With GGA-PBEsol, we obtain for Cd3Zn4Se7 in R3m (-2% biaxial strain in the (0001) plane) a lowest optical phonon at the zone centre (negative if imaginary) of 20.56 cm⁻¹. Calculations on amorphous Ni56Ta28P16 with r²SCAN (remark: a learned potential made the glass) yield a density of 11.5 g/cm³.